First-principles data

We ran LDA on rhombohedral KO3Br (R3m) and found that its calculated energy gap is 2.9 eV.